Computed values

Q: What does r²SCAN give for orthorhombic HgPdRh2O6 (space group Cmmm, #65)?
A: The unscreened free-electron (Drude) plasma energy is 2.45 eV, the lowest of the three principal unscreened plasma energies is 1.47 eV, the lowest plasmon energy is 8.27 eV, the αs (opaque sample) is 65 %, the luminous transmittance T_lum for a 10 nm thin film is 42 % and the spectral width of the indefinite-permittivity range is 0.00 eV.

Q: What does r²SCAN give for ScFe2C2 (space group Fddd)?
A: The unscreened free-electron (Drude) plasma energy is 3.08 eV, the lowest of the three principal unscreened plasma energies is 2.35 eV, the lowest plasmon energy is 11.10 eV, the αs (opaque sample) is 47 %, the luminous transmittance T_lum for a 10 nm thin film is 25 % and the spectral width of the indefinite-permittivity range is 0.00 eV.